r²SCAN gives Ga3Mg2Pd [P6_3/mmc] a bulk resistivity times mean free path along the axis where the product is largest of 17.1 ×10⁻¹⁶ Ω m².

r²SCAN gives CMn6NSn2 [P4/mmm] a bulk resistivity times mean free path along the axis where the product is largest of 20.5 ×10⁻¹⁶ Ω m².